Task: estimate the r2SCAN result for ZrVB4 in #191.
Answer: unit cell volume 53.93 Å³ and number of atoms in the cell 6

Task: estimate the PBEsol+U result for BeZn2S2Se in P3m1.
Answer: volume of the conventional unit cell 112.0 Å³ and number of atoms in the cell 6

Q: What does revPBE+D3 give for diaoyudaoite (NaAl11O17)?
A: The unit cell volume is 618.9 Å³, the number of atoms in the cell is 58 and the volume per atom is 10.67 Å³.

Task: estimate the r2SCAN result for ScCo in #221.
Answer: volume of the unit cell 30.90 Å³ and number of atoms in the cell 2

Q: What does r²SCAN+rVV10 give for LaIn3S6 in #11?
A: The volume of the conventional unit cell (20 atoms) is 446.2 Å³.

Q: What does PBEsol give for CuIn5Se8 in F-43m?
A: The unit cell volume (56 atoms) is 1401 Å³ and the volume per atom is 25.01 Å³.

Task: estimate the rVV10 result for Al4O4I3Br in Cm.
Answer: unit cell volume 469.7 Å³ and number of formula units Z 2

Q: What does PBEsol give for Au3CuSn4 in #12?
A: The cell volume is 343.8 Å³ and the number of atoms in the cell is 16.

Q: What does PET-MAD-S 1.6 (machine-learned potential) give for Y2RhPd in Fm-3m?
A: The conventional cell volume (16 atoms) is 331.0 Å³ and the volume per atom is 20.68 Å³.

Q: What does HSE06 give for Co2NiIn3 in #12?
A: The unit cell volume (Z = 2) is 184.4 Å³.

Task: estimate the r2SCAN result for LaSc2O2N in P-3m1.
Answer: conventional cell volume (Z = 1) 77.40 Å³

Q: What does r²SCAN+rVV10 give for K2TcCl6 in #225?
A: The unit-cell volume (Z = 4) is 915.5 Å³ and the volume per atom is 25.43 Å³.

Task: estimate the r2SCAN result for CePd6O8 in #200.
Answer: unit cell volume (15 atoms) 189.8 Å³

Task: estimate the PET-OMat-S (machine-learned potential) result for SrPb3Se4 in #65.
Answer: conventional cell volume (16 atoms) 486.7 Å³

Task: estimate the r2SCAN result for Tm2PtZn3 in R-3m.
Answer: conventional cell volume (hexagonal axes, 18 atoms) 322.2 Å³

Task: estimate the SevenNet-0 (machine-learned potential) result for Ti3SnS8 in P-4m2.
Answer: unit cell volume (12 atoms) 228.3 Å³

Q: What does PBEsol give for Au3SbSe4 in P-43m?
A: The cell volume V is 177.0 Å³, the number of formula units Z is 1 and the volume per atom is 22.12 Å³.

Task: estimate the r2SCAN result for Ti2TaOs in P4/mmm.
Answer: unit-cell volume (Z = 1) 64.26 Å³

Q: What does r2SCAN give for AgCu3Ni2Ge2S8 in P2?
A: The unit cell volume (Z = 1) is 298.6 Å³ and the volume per atom is 18.66 Å³.

Task: estimate the r2SCAN result for LaSc3InN5 in P1.
Answer: unit cell volume (80 atoms) 1158 Å³ and volume per atom 14.47 Å³

Q: What does HSE06 give for Ca7W4O19 in #12?
A: The unit cell volume (Z = 2) is 729.0 Å³ and the volume per atom is 12.15 Å³.

Task: estimate the r²SCAN+rVV10 result for NaSc4Se5 in #87.
Answer: unit-cell volume (Z = 2) 413.2 Å³

Task: estimate the HSE06 result for Rb2HfClBr5 in I4mm (remark: doubtful: two programs disagree under PBEsol).
Answer: unit cell volume (18 atoms) 631.1 Å³ and volume per atom 35.06 Å³

Q: What does HSE06+D3 give for Cu2BeSiTe4 in #121?
A: The unit cell volume (16 atoms) is 382.7 Å³ and the volume per atom is 23.92 Å³.